compound; space group; functional; remark; result
Hg2 Se2 Te3 Zn3; No. 8; Stillinger-Weber (force field); -; "cell volume V 559.2 Å³; number of atoms in the cell 20"
Co3 Ni9 P4; No. 1; r2SCAN; -; cell volume V (Z = 1) 171.8 Å³
Ga1 Pd2 Sc1; No. 194; PBEsol; -; "cell volume V 133.1 Å³; number of formula units Z 2; volume per atom 16.63 Å³"
B6 Sb1; No. 166; PBE; -; "cell volume V (hexagonal axes) 436.5 Å³; number of atoms in the cell 42"
Au1 Cu1 O1; No. 67; MACE-MPA-0 (machine-learned potential); doubtful: it relaxed to a cell whose proportions differ from the given one's by over 8%; cell volume V (12 atoms) 184.9 Å³
La5RhGa2; Pbam; r2SCAN; -; cell volume V (16 atoms) 473.9 Å³
Au2 Ra3; No. 166; r2SCAN; -; "cell volume V (hexagonal axes) 718.6 Å³; number of atoms in the cell 15"
Cd1 Cu1 O4 Sn2; No. 38; PBE; -; "cell volume V 256.3 Å³; number of atoms in the cell 16"